Computed values

PBEsol predicts that Zr$_{11}$Hg$_4$N$_{10}$ (space group P$\bar{3}$m1) has a cell volume V (25 atoms) of 343.2 Å³.
PBEsol gives NaHgBiBr3Cl3 (space group P1) a unit cell volume of 291.2 Å³, a number of atoms in the cell of 9 and a volume per atom of 32.36 Å³.